Computed values

crystal & symmetry & system & theory & remark & result & experiment \\
\hline
Hf3Co2Ga4 & P-6, hexagonal & - & DFT (r2SCAN) & - & calculated Eg^SOC 0.00 eV & - \\
Y2HfScZn12 & P-6m2 & - & DFT-PBEsol & - & mean atomic volume 16.6 A^3/atom & - \\
LiSn3Se4 & I4/mmm, tetragonal & - & r2SCAN+rVV10, from the Fermi surface & - & mean plasma energy ħω_p 3.46 eV & - \\
Ga2SbP & I-42d & - & r2SCAN+rVV10 & - & elastic shear modulus 45 GPa; E 112 GPa & - \\
CdMn2NAs & Cmcm & - & SOGGA & - & net magnetic moment μ 0.00 Bohr magnetons per atom & - \\
Ag2ZnGa5 & C2/m, monoclinic & - & DFT (r2SCAN) & - & Ag 4d PDOS at EF (states/eV/Ag atom) 0.061; Zn 3d PDOS at EF (states/eV/Zn atom) 0.010; Ga 4s PDOS at EF (states/eV/Ga atom) 0.094; Ga 4p PDOS at EF (states/eV/Ga atom) 0.28 & - \\
TiSb2(112)/BP(111)A junction, coincidence cell 3 & - & - & r2SCAN+rVV10 & this method failed a lab check: work of separation & work of separation W_sep 1.67 J m-2 & - \\
Sr3Mg2In & P-3m1, trigonal & - & DFT (r2SCAN) & - & bulk modulus K 24 GPa & - \\
HgCdSe2 & R3m, rhombohedral & - & r2SCAN+rVV10 & - & arithmetic mean of the phonon frequencies 112 cm-1; Debye temperature from the mean phonon frequency 215 K; maximum phonon gap 12 cm-1; zero-point vibrational energy 20.9 meV/atom; specific isochoric heat capacity cv at T = 298 K 0.205 J/(g K) & - \\
GeS & P21/m & at 600 K & r2SCAN+rVV10 & - & phonon frequency below which 50% of the heat is carried 51 cm-1; phonon frequency below which 90% of the heat is carried 137 cm-1 & - \\
ZnIn6Bi & C2/m & - & DFT (r2SCAN) & - & D(EF) with spin-orbit interaction 0.44 per eV per atom & - \\
CsAlO2 & Fd-3m & at 300 K & DFT (r2SCAN) & - & cubic anharmonic force as a percentage of the harmonic force at classical thermal displacements 16; coherences' conductivity κC as a percentage of total lattice thermal conductivity 18 & - \\
ScAl3N4 & Cm, monoclinic & Al-on-N antisite defect (AlN), site 2a at 0.3 0 0.29, in the growth that favours it most & r2SCAN with HSE06 band edges & - & formation energy (charge +1, Fermi level at VBM) 3.06 eV; formation energy (charge 0, Fermi level at VBM) 5.98 eV; formation energy (charge -1, Fermi level at VBM) 9.41 eV & - \\
elemental selenium (Se) & R-3, rhombohedral & - & r2SCAN+rVV10 & - & elastic shear modulus 10 GPa; E 25 GPa & Se (amorphous): shear modulus 3.69 GPa (derived from measured elastic constants), Young's modulus 10.3 GPa (293 K) \\
Bi2VSbO8 & P2/c, monoclinic & 2 + 2 superlattice & hybrid DFT (HSE06) & - & ΔHf -1.63 eV atom⁻¹ & - \\
zinc molybdenum oxide (ZnMoO4) & I4_1/a, tetragonal & - & DFT-PBEsol & - & lowest zone-center optical phonon frequency (negative if imaginary) -76.14 cm-1; average ε∞ 5.588; zero-frequency electronic refractive index (directional average) 2.364 & - \\
YAg2Zn2 & C2/m, monoclinic & - & DFT (r2SCAN) & - & imaginary part of the interband dielectric function at 0.5 eV 53; imaginary part of the interband dielectric function at 0.75 eV 44; imaginary part of the interband dielectric function at 1 eV 31; imaginary part of the interband dielectric function at 1.25 eV 23; imaginary part of the interband dielectric function at 1.5 eV 18; imaginary part of the interband dielectric function at 2 eV 16 & - \\
NaFeF3 & Pnma & - & r2SCAN+U & - & K/μ 2.81; longitudinal speed of sound 5.30 km/s; transverse sound velocity 2.60 km/s; Debye velocity 2.92 km/s; characteristic Debye temperature Θ 379 K; minimal lattice thermal conductivity (k_min) 1.1 W/m·K & - \\
Au2Ge2Bi & I4/mmm, tetragonal & - & DFT (r2SCAN) & - & mean atomic volume 21.3 A^3/atom & - \\
MgScCuP2 & P3m1, trigonal & - & DFT-PBEsol & - & density of electronic states g(E) within roughly 0.2 eV on either side of the Fermi level 0.089 states/eV per atom; Hill shear modulus 43.97 GPa; Young's modulus (Voigt–Reuss–Hill average) 107.5 GPa; single-crystal elastic constant C11 176.9 GPa; single-crystal elastic constant C12 54.83 GPa; single-crystal elastic constant C13 38.66 GPa & - \\
Sc6Co2Ag & Immm, orthorhombic & - & DFT (r2SCAN) & - & mean Sc Bader volume 14.8 Å3; mean Co Bader volume 26.4 Å3; mean Ag Bader volume 35.9 Å3 & - \\
SrCuMn2O5 & P2/c, monoclinic & - & r2SCAN+U & - & net magnetic moment μ 0.00 Bohr magnetons per atom & - \\
BaYCuCoO5 & P4mm, tetragonal & - & r2SCAN+U & - & mean atomic volume 12.7 A^3/atom & - \\
Sc4C3 & I-43d, cubic & In on the Sc site (InSc), 1 in 16 & DFT-PBEsol & - & calculated largest eigenvalue gap in the neighborhood of the Fermi level 0.280 eV; calculated E_LUMO − E_HOMO 0.280 eV & - \\
Mg4Ga15Al & P4/mmm, tetragonal & - & DFT (r2SCAN) & - & ΔHf -0.01 eV atom⁻¹ & - \\
BaMnS3 & P6_3/mmc, hexagonal & - & DFT (r2SCAN) & - & net magnetic moment μ 0.00 Bohr magnetons per atom & - \\
α-Na2S2 & P-62m & holes & HSE06 + spin-orbit coupling & - & (PF/τ)_max (300 K) 11 ×10¹⁰ W/(m K² s); (PF/τ)_max (600 K) 32 ×10¹⁰ W/(m K² s); (PF/τ)_max (900 K) 54 ×10¹⁰ W/(m K² s) & - \\
Ba2RuCuGa6 & R-3m, rhombohedral & - & DFT (r2SCAN) & - & imaginary part of the interband dielectric function at 0.5 eV 72; imaginary part of the interband dielectric function at 0.75 eV 60; imaginary part of the interband dielectric function at 1 eV 34; imaginary part of the interband dielectric function at 1.25 eV 24; imaginary part of the interband dielectric function at 1.5 eV 18; imaginary part of the interband dielectric function at 2 eV 20 & - \\
Zn–Zr–In–O glass (31 at.% Zn, 9.7 at.% Zr, 3.5 at.% In and 55.8 at.% O) & - & - & r2SCAN+rVV10 & a learned potential made the glass & Cahill–Pohl κ_min at 300 K 0.95 W/m·K; high-temperature amorphous limit of thermal conductivity (Cahill–Pohl) 1.1 W/m·K; vL 5.21 km/s; shear wave velocity 2.55 km/s & - \\
Sm(OH)2Cl & Pnma, orthorhombic & - & DFT (r2SCAN) & - & electron occupation of the 5d subshell per samarium atom 1.2; VBM-referenced center of mass of the occupied Sm 5d partial DOS -2.57 eV; electron occupation of the 2p subshell per oxygen atom 4.9; VBM-referenced center of mass of the occupied O 2p partial DOS -2.53 eV; electron occupation of the 1s subshell per hydrogen atom 0.3; VBM-referenced center of mass of the occupied H 1s partial DOS -5.25 eV & - \\
GaP(110) with a BiNbO4(010) overlayer & - & - & r2SCAN+rVV10 with HSE06 band edges & - & Ev(BiNbO4) - Ev(GaP) -1.37 eV; Ec(BiNbO4) - Ec(GaP) 0.559 eV & - \\
YBiC3N6 & Cm & - & DFT (r2SCAN) & - & photon energy at which the absorption coefficient reaches 10 μm⁻¹ 2.870 eV; R(589 nm) 20.39 %; 589 nm refractive index 2.647; Im(ñ) at 589 nm 0.000; 193 nm refractive index 2.011; Im(ñ) at 193 nm 1.323 & - \\